PdInGa₃ (P2₁/m, #11) | r2SCAN | plasma energy ħω_p 5.98 eV | vF,rms 9.52 ×10⁵ m/s | λ × ρ0 13.7 ×10⁻¹⁶ Ω m² | lowest Drude plasma frequency 4.30 eV | highest plasma frequency ωp in any direction 7.15 eV | product of resistivity and electron mean free path along the most favourable axis 9.81 ×10⁻¹⁶ Ω m²
SnS₂O₆F₂ (P2₁/c, #14) | r²SCAN+rVV10 | gravimetric heat capacity at constant volume (298 K) 0.582 J/g·K
Ca₁₁Al₁₄O₃₂ (C2, #5), H interstitial | r²SCAN with HSE06 band edges | (-1/+1) defect level above the top of the valence band 3.85 eV | (-1/+1) defect level below the bottom of the conduction band 1.05 eV
Mg₆Bi₂PN (Fm-3m, #225), electrons | r²SCAN+SOC (remark: The undoped crystal's own electrons and holes change the coefficient by 10 μV/K or more up to 10¹⁸ per cm³ at 900 K, and the second set's often at heavier doping and lower temperature too. Those values hang on the gap, and on giving electrons and holes the same relaxation time. r2SCAN usually makes a gap too narrow. HSE06 gives these bands a gap of 0.61 eV) | peak relaxation-time-normalized power factor at 300 K 8.0 ×10¹⁰ W/(m K² s) | peak relaxation-time-normalized power factor at 600 K 28 ×10¹⁰ W/(m K² s) | peak relaxation-time-normalized power factor at 900 K 55 ×10¹⁰ W/(m K² s)
Cs₂AgCeCl₆ (Fm-3m, #225) | r²SCAN+U | opposite-spin valence band edge below the VBM 1.00 eV | conduction band edge splitting ΔEc between spin channels 0.88 eV
hexagonal YGaO₃ (P6₃cm, #185) | GW (G0W0 from r²SCAN) | computed smallest direct gap 5.36 eV | quasiparticle residue at the top of the valence band 0.78 | quasiparticle residue at the bottom of the conduction band 0.84 | computed energy gap including spin-orbit interaction 5.36 eV | computed Eg^dir (with SOC) 5.36 eV
MgScNpO₆ (P-31c, #163) | r²SCAN shifted to the HSE06 gap+SOC | computed optical absorption onset relative to Eg 0.01 eV | direct absorption onset at α = 10 μm⁻¹ 3.94 eV | direct optical absorption coefficient α at λ = 589 nm 0.00 per μm | photovoltaic efficiency limit of a 0.5 μm film from direct optical transitions 9.7 %
Cs2PtBr4Cl2 (I4/mmm) | r²SCAN+rVV10 shifted to the HSE06 gap | refractive index n (λ → ∞) 2.03 | high-frequency dielectric constant 4.10 | refractive index at 589 nm 2.15 | birefringence Δn at long wavelengths 0.131 | refractive-index anisotropy at 589 nm 0.203 | direct absorption onset at α = 1 μm⁻¹ 2.99 eV
MgHg₃S₂Se₂ (R3m, #160), under biaxial strain of -1% in the (0001) plane | PBEsol | reflectivity at 589 nm 27.74 % | refractive index at 589 nm 3.051 | optical constant k at λ = 589 nm 0.691 | refractive index at 193 nm 2.107 | optical constant k at λ = 193 nm 1.671
ScZrFe (C2/m, #12) | r²SCAN+SOC | μ_orb of Zr (spins ∥ b) -0.005 Bohr magnetons
Zn₂TeSe (R3m, #160) | HSE06+SOC | electrical conductivity per relaxation time σ/τ of the undoped material at 600 K 1.2e-05 ×10¹⁸ per Ω m s | electrical conductivity per relaxation time σ/τ of the undoped material at 900 K 0.0014 ×10¹⁸ per Ω m s
Ni3CuAl4 (P4/mmm) | r2SCAN | interband ε2 averaged over 800–2500 nm 13
Ti10Ga3Sb3 (Fmm2), double counting: fixed, bands: r2scan, kelvin: 600 | r²SCAN+DMFT at 600 K with a fixed double counting, paramagnetic | DMFT-calculated electronic gap of the paramagnet 0.0 eV | m*/m_DFT from DMFT 1.22 | DMFT electronic specific heat coefficient per formula unit 26.2 mJ/(mol K²) | long-time local moment from DMFT 0.18 Bohr magnetons | instantaneous local moment (DFT+DMFT) 1.633 Bohr magnetons
Rb₂CoAgH₆ (P-3m1, #164) | r2SCAN | ratio of bulk to shear moduli (K/G) 1.98 | longitudinal sound velocity vL 3.29 km s⁻¹ | transverse speed of sound 1.81 km s⁻¹ | average sound velocity 2.01 km s⁻¹ | θ_Debye 242 K | minimum lattice thermal conductivity 0.63 W/mK
AgCoPd₂As₂ (P-4m2, #115), constrained to the RhCoPd₂As₂ lattice | HSE06 | average DOS within approximately ±0.2 eV of the Fermi level 0.397 states/eV per atom | spin polarization around the Fermi energy -2.46 % | largest atomic spin magnetic moment 1.946 Bohr magnetons
TaNbC2 (Pmmn) | GAM (remark: doubtful: it includes the strain energy of another functional's geometry) | ΔHf -0.03 eV atom⁻¹